According to r2SCAN+rVV10, Al2GeTe2 (P21/m) has a magnetic moment of 0.00 μB per formula unit.
At the DFT (r2SCAN) level, GdNi2Ga (Pna21) (remark: the magnetic order is undecided) shows a magnetic moment of 7.19 μB per formula unit.